First-principles data

WMo2Fe (Cmmm) by r2SCAN -> Fe-projected spin moment magnitude from a calculation with spin-orbit coupling 2.75 Bohr magnetons
Cs3PuNb2O8 (P-3m1) by r2SCAN+U -> Pu-projected spin moment magnitude from a calculation with spin-orbit coupling 4.26 Bohr magnetons
CsYbP2O7 (P21/c) by r2SCAN -> Yb-projected spin moment magnitude from a calculation with spin-orbit coupling 0.87 Bohr magnetons, net μ_spin (SOC) 0.92 μB per formula unit
NaAc3Mn2O9 (P-3m1) by r2SCAN+U -> Mn-projected spin moment magnitude from a calculation with spin-orbit coupling 2.50 Bohr magnetons
Ba2HfVS6 (Fm-3m) by r2SCAN -> V-projected spin moment magnitude from a calculation with spin-orbit coupling 1.18 Bohr magnetons, net μ_spin (SOC) 1.02 μB per formula unit
FeCo4Pt3 (Immm) by r2SCAN -> Fe-projected spin moment magnitude from a calculation with spin-orbit coupling 3.34 Bohr magnetons, Co-projected spin moment magnitude from a calculation with spin-orbit coupling 2.06 Bohr magnetons, Pt-projected spin moment magnitude from a calculation with spin-orbit coupling 0.36 Bohr magnetons, net μ_spin (SOC) 12.00 μB per formula unit
Sc2NiPt9 (P4/mmm) by r2SCAN -> Ni-projected spin moment magnitude from a calculation with spin-orbit coupling 1.21 Bohr magnetons
NaYbSiO4 (Pnma) by r2SCAN -> Yb-projected spin moment magnitude from a calculation with spin-orbit coupling 0.87 Bohr magnetons, net μ_spin (SOC) 0.92 μB per formula unit
GdYI6 (C2) by r2SCAN+rVV10 -> Gd-projected spin moment magnitude from a calculation with spin-orbit coupling 6.98 Bohr magnetons, net μ_spin (SOC) 6.98 μB per formula unit
Cr4WF12 (I4/mmm) by r2SCAN+U -> Cr-projected spin moment magnitude from a calculation with spin-orbit coupling 3.09 Bohr magnetons, W-projected spin moment magnitude from a calculation with spin-orbit coupling 1.12 Bohr magnetons, net μ_spin (SOC) 17.97 μB per formula unit
Tl3WBr2Cl6 (P-1) by r2SCAN+U+rVV10 -> W-projected spin moment magnitude from a calculation with spin-orbit coupling 0.65 Bohr magnetons, net μ_spin (SOC) 0.97 μB per formula unit
FeNiPt4Ga2 (P4/mmm) by r2SCAN -> Fe-projected spin moment magnitude from a calculation with spin-orbit coupling 3.28 Bohr magnetons, Ni-projected spin moment magnitude from a calculation with spin-orbit coupling 0.73 Bohr magnetons, net μ_spin (SOC) 2.73 μB per formula unit
TlCoCl4 (P-1) by r2SCAN+U+rVV10 -> Co-projected spin moment magnitude from a calculation with spin-orbit coupling 2.83 Bohr magnetons, Cl-projected spin moment magnitude from a calculation with spin-orbit coupling 0.16 Bohr magnetons
K2Np(BO3)2 (R-3m) by r2SCAN -> Np-projected spin moment magnitude from a calculation with spin-orbit coupling 2.48 Bohr magnetons
Np2BrCl5 (Pm) by r2SCAN+U -> Np-projected spin moment magnitude from a calculation with spin-orbit coupling 3.65 Bohr magnetons, net μ_spin (SOC) 7.77 μB per formula unit
CrRhPt14 (P4/mmm) by r2SCAN -> Cr-projected spin moment magnitude from a calculation with spin-orbit coupling 3.05 Bohr magnetons, Rh-projected spin moment magnitude from a calculation with spin-orbit coupling 0.55 Bohr magnetons, net μ_spin (SOC) 0.77 μB per formula unit
K2UCl5 (Pnma) by r2SCAN+U -> U-projected spin moment magnitude from a calculation with spin-orbit coupling 2.62 Bohr magnetons, net μ_spin (SOC) 2.90 μB per formula unit
Yb2Si2O7 (ytterbium disilicate) (C2/m) by r2SCAN -> Yb-projected spin moment magnitude from a calculation with spin-orbit coupling 0.87 Bohr magnetons
NiAu2ScO6 (C2/c) by r2SCAN+U -> Ni-projected spin moment magnitude from a calculation with spin-orbit coupling 1.55 Bohr magnetons, net μ_spin (SOC) 1.04 μB per formula unit
Ca2FeSn2 (C2/m) by r2SCAN -> Fe-projected spin moment magnitude from a calculation with spin-orbit coupling 2.97 Bohr magnetons
VSb3(PO4)4 (Pm) by r2SCAN+U -> V-projected spin moment magnitude from a calculation with spin-orbit coupling 1.50 Bohr magnetons, net μ_spin (SOC) 2.00 μB per formula unit
Ca2MnPt3Si4 (P-4m2) by r2SCAN -> Mn-projected spin moment magnitude from a calculation with spin-orbit coupling 3.41 Bohr magnetons
Ba4SrPa3O12 (Im-3m) by r2SCAN -> Pa-projected spin moment magnitude from a calculation with spin-orbit coupling 0.20 Bohr magnetons, net μ_spin (SOC) 0.29 μB per formula unit
PdUSe4 (P2/m) by r2SCAN+rVV10 -> U-projected spin moment magnitude from a calculation with spin-orbit coupling 1.25 Bohr magnetons
CsNaPuF6 (P-31c) by r2SCAN+U -> Pu-projected spin moment magnitude from a calculation with spin-orbit coupling 3.36 Bohr magnetons, net μ_spin (SOC) 3.86 μB per formula unit
K4U3ZrS8 (R-3m) by r2SCAN+rVV10 -> U-projected spin moment magnitude from a calculation with spin-orbit coupling 2.33 Bohr magnetons, Zr-projected spin moment magnitude from a calculation with spin-orbit coupling 0.54 Bohr magnetons
Cs3AcPu2Te6 (C2/m) by r2SCAN+rVV10 -> Pu-projected spin moment magnitude from a calculation with spin-orbit coupling 4.81 Bohr magnetons
NbCo2Ir (Cmcm) by r2SCAN -> Co-projected spin moment magnitude from a calculation with spin-orbit coupling 1.38 Bohr magnetons
Sc2Fe3Sn (P63/mmc) by r2SCAN -> Sc-projected spin moment magnitude from a calculation with spin-orbit coupling 0.24 Bohr magnetons, Fe-projected spin moment magnitude from a calculation with spin-orbit coupling 2.59 Bohr magnetons
CaInPuBr6 (P-31c) by r2SCAN+rVV10 -> Pu-projected spin moment magnitude from a calculation with spin-orbit coupling 4.64 Bohr magnetons, net μ_spin (SOC) 4.86 μB per formula unit
TlCrPuO6 (P-31c) by r2SCAN+U -> Cr-projected spin moment magnitude from a calculation with spin-orbit coupling 2.27 Bohr magnetons, Pu-projected spin moment magnitude from a calculation with spin-orbit coupling 2.21 Bohr magnetons, net μ_spin (SOC) 4.90 μB per formula unit
K5EuTaP4 (Cc) by r2SCAN+rVV10 -> Eu-projected spin moment magnitude from a calculation with spin-orbit coupling 6.81 Bohr magnetons, net μ_spin (SOC) 6.98 μB per formula unit